Simulation summary

Crystal & Space group & Case & experimental value & Theory & Remark & Result \\
\hline
zircon-type ScVO$_{4}$ & I4$_{1}$/amd, No. 141 & substitutional Au on the Sc site (Au$_{\mathrm{Sc}}$), 1/6 substitution & - & hybrid DFT (HSE06) & - & cell parameter a 6.710 Å; lattice constant c 6.241 Å; average distance from the dopant site to its 8 nearest neighbors 2.366 Å; volume change per atom 0.403 % \\
rutile HfO$_{2}$ & - & substitutional Zr on the Hf site (Zr$_{\mathrm{Hf}}$) & - & r2SCAN with HSE06 band edges & further charges may be stable & transition level (2-/4-) above E$_{v}$ 5.41 eV \\
Zr$_{6}$SiTe$_{2}$ & P-62m, No. 189 & - & - & DFT (r2SCAN) & - & absorptive part of the interband relative permittivity at 0.5 eV 65; absorptive part of the interband relative permittivity at 0.75 eV 40; absorptive part of the interband relative permittivity at 1 eV 25; absorptive part of the interband relative permittivity at 1.25 eV 31; absorptive part of the interband relative permittivity at 1.5 eV 35; absorptive part of the interband relative permittivity at 2 eV 30 \\
Y$_{4}$BiAsTe$_{2}$ & P2/m, No. 10 & - & - & r2SCAN+rVV10 & - & C$_{abs}$/V of a small sphere in water (400–700 nm) 11 μm²/μm³; C$_{abs}$/V of a small sphere in water (700–1350 nm) 15 μm²/μm³ \\
hexagonal BN & - & - & exciton binding energy = 130 meV, or 0.13 eV (hexagonal), refractive index = 1.8 (hexagonal) & G0W0+BSE & - & ground-state direct-exciton binding energy 0.844 eV; optical gap (lowest bright exciton) 6.135 eV; 589 nm refractive index with excitonic contributions included 2.058 \\
Ca$_{2}$VO$_{4}$ & P2$_{1}$/c, No. 14 & - & - & hybrid DFT (HSE06) & - & highest V on-site moment magnitude within atom-centered spheres 0.69 μB \\
NbNi$_{4}$Cu & F-43m, No. 216 & - & - & DFT (r2SCAN) & - & formation energy -0.2 eV atom⁻¹ \\
Nowotny–Juza LiZnAs & - & - & - & DFT (r2SCAN) & - & m$_{e}$* 0.10 mₑ \\
NaMgZnBeScSe$_{5}$ & Pm, No. 6 & - & - & HSEsol & - & net magnetic moment μ 0.0 Bohr magnetons per atom \\
Y2AsS & R-3m & - & - & DFT (r2SCAN) & - & volume per atom 23 A^3/atom \\
Nb$_{2}$Rh$_{5}$Pt$_{5}$ & C2/m, No. 12 & - & - & DFT (r2SCAN) & - & density of states at the Fermi energy 0.85 per eV per atom \\
Ti$_{2}$VFe & P4/mmm, No. 123 & - & - & DFT (r2SCAN) & - & average interband ε₂ between 800 and 2500 nm 28 \\
Ca$_{2}$LaCuSe$_{4}$ & Cmcm, No. 63 & - & - & r2SCAN+rVV10 & - & Pugh ratio (K/G) 1.88; longitudinal speed of sound 4.54 km/s; S-wave velocity V$_{S}$ 2.53 km/s; mean sound velocity v$_{m}$ 2.82 km/s; Θ$_{D}$ 289 K; minimum lattice contribution to the thermal conductivity 0.63 W/(m·K) \\
HfTi4Al & Cmmm & - & - & DFT (r2SCAN) & - & average Bader volume per Hf atom 21.6 Å³; average Bader volume per Ti atom 15.5 Å³; average Bader volume per Al atom 22.0 Å³ \\
CeHf$_{3}$O$_{8}$ & P1, No. 1 & - & - & DFT (r2SCAN) & - & hole eff. mass (4° from ab-plane normal) 1.4 mₑ; hole effective mass at 34° from the b axis 3.7 mₑ; m* of holes at 35° from the normal to (100) 11 mₑ \\
β-Al1.5In0.25Ga0.25O3/β-Al0.75Ga1.25O3 on β-Al0.75Ga1.25O3(001) & - & - & - & a dielectric-dependent hybrid + spin-orbit coupling & this method failed a lab check: barrier for holes & valence band discontinuity ΔE$_{v}$ (positive if higher in the first layer) -0.185 eV \\